Simulation summary

Hg3CdS4 (No. 31), S-site vacancy, Wyckoff 2a (0, 0.83, 0.13), at the chemical potential limit that most favors the defect / r²SCAN+rVV10 with HSE06 band edges (remark: further charges may be stable) / formation energy with the Fermi level at midgap: 0.65 eV
HfSnS3 (Pnma), Hf vacancy / r²SCAN+rVV10 with HSE06 band edges (remark: further charges may be stable) / charge-state transition level (0/−2) referenced to the VBM: 0.49 eV / charge-state transition level (0/−2) under the CBM: 1.18 eV / charge-state transition level (−2/−3) referenced to the VBM: 0.91 eV / charge-state transition level (−2/−3) under the CBM: 0.76 eV / charge-state transition level (−3/−4) referenced to the VBM: 0.96 eV / charge-state transition level (−3/−4) under the CBM: 0.71 eV
KNiCl3 (P63cm) / r²SCAN+U / phonon free energy at 50 K: 27 meV/atom / phonon free energy at 100 K: 22 meV/atom / phonon free energy at 200 K: -1 meV/atom / phonon free energy at 298 K: -35 meV/atom / phonon free energy at 600 K: -182 meV/atom / phonon free energy at 1000 K: -436 meV/atom
Cs2RuI6 (No. 225) / GGA-PBEsol / atomic volume: 39 Å3/atom